Computed values

As2 B1 Ga1 (space group No. 115) by GGA-PBEsol => density 5.363 g/cm3, mean nearest-neighbour distance 2.210 Å, cell length a 3.650 Å, unit-cell parameter c 5.354 Å, average of the 4 shortest interatomic distances from the B site 2.151 Å
Ge1 Li2 S4 Sr1 (space group No. 121) by rev-vdW-DF2 => density 3.02 g/cm3, decomposition energy ΔEd (compound minus competing phases) -41 meV per atom; vs expt.: density = 3.027 g/cm³ (tetragonal, X-ray density)
F1 Lu1 Se1 (space group No. 62) by r²SCAN => density 8.46 g/cm3, decomposition energy ΔEd (compound minus competing phases) 49 meV per atom, cohesive energy 5.65 eV per atom
Ho3 Pt1 Ru2 (space group No. 164) by GGA-PBEsol => density 13.07 g/cm3, electronic density of states at the Fermi level N(EF) 0.37 per eV per atom
Cl1 Cr1 S1 (space group No. 147) by r²SCAN+rVV10 => density 3.44 g/cm3, decomposition energy ΔEd (compound minus competing phases) 18 meV per atom, cohesive energy 3.99 eV per atom
KNaBeI4 (space group Pnma) by r²SCAN+rVV10 => density 3.63 g/cm3, decomposition energy ΔEd (compound minus competing phases) 22 meV per atom, cohesive energy 2.85 eV per atom
B2 Eu1 F2 O3 (space group No. 31) by r²SCAN => density 5.52 g/cm3, decomposition energy ΔEd (compound minus competing phases) 50 meV per atom, cohesive energy 6.22 eV per atom
B1 ScAs by GGA-PBE => density 4.83 g/cm3, cohesive energy 4.93 eV per atom, electronic density of states at the Fermi level N(EF) 0.14 per eV per atom; vs expt.: cohesive energy = 945 kJ/mol, or 4.9 eV per atom (heats of formation)
CuAlGeSe4 (space group I-4) by r²SCAN+rVV10 => density 4.95 g/cm3, decomposition energy ΔEd (compound minus competing phases) -13 meV per atom, cohesive energy 3.81 eV per atom; vs expt.: CuAlGeSe4 (tetragonal): density = 4.75 g/cm³
Co3 Fe14 Lu2 (space group No. 166) by r²SCAN => density 8.58 g/cm3, decomposition energy ΔEd (compound minus competing phases) 45 meV per atom, cohesive energy 4.71 eV per atom, electronic density of states at the Fermi level N(EF) 0.49 per eV per atom
Bi1 K1 Pt2 (space group No. 194) by r²SCAN => density 9.30 g/cm3, cohesive energy 3.78 eV per atom, electronic density of states at the Fermi level N(EF) 0.68 per eV per atom
Be1 Mg1 N3 V1 (space group No. 9) by r²SCAN => density 3.39 g/cm3, cohesive energy 5.15 eV per atom
Ca2 P2 Si1 Zn3 (space group No. 194) by r²SCAN => density 3.84 g/cm3, decomposition energy ΔEd (compound minus competing phases) 26 meV per atom, cohesive energy 3.22 eV per atom
Br4 O1 W1 (space group No. 79) by r²SCAN+rVV10 => density 5.50 g/cm3, decomposition energy ΔEd (compound minus competing phases) -31 meV per atom, cohesive energy 3.86 eV per atom
Ag1 F4 Tl1 (space group No. 119) by GGA-PBE => density 5.30 g/cm3, decomposition energy ΔEd (compound minus competing phases) -21 meV per atom, cohesive energy 3.04 eV per atom
Cd1 In1 Sr1 (space group No. 62) by r²SCAN => density 5.96 g/cm3, decomposition energy ΔEd (compound minus competing phases) 9 meV per atom, cohesive energy 2.27 eV per atom, electronic density of states at the Fermi level N(EF) 0.45 per eV per atom